Simulation summary

We ran r²SCAN+rVV10 on rhombohedral ThRaAs2 [R-3m] and found that its density of states effective mass for electrons is 0.80 m₀, its 300 K effective density of conduction-band states NC is 1.8e+19 cm⁻³, its CB1–CB2 separation is 1.93 eV, its effective mass (holes) is 0.62 m₀, its valence-band density-of-states effective mass is 1.2 m₀ and its effective DOS Nv (T = 300 K) is 3.2e+19 cm⁻³.
We ran r²SCAN+rVV10 on trigonal HgSiPH [P3m1] and found that its density of states effective mass for electrons is 0.64 m₀, its 300 K effective density of conduction-band states NC is 1.3e+19 cm⁻³, its CB1–CB2 separation is 0.52 eV, its effective mass (holes) is 0.59 m₀, its valence-band density-of-states effective mass is 0.98 m₀ and its effective DOS Nv (T = 300 K) is 2.4e+19 cm⁻³.